DFT results

calcite-type vanadium(III) borate (R-3c)
functional: PBEsol
cell volume (hexagonal axes, 30 atoms): 263.4 Å³

BaSrMgGe$_2$ (Amm2)
functional: r2SCAN
volume of the conventional unit cell (Z = 4): 580.8 Å³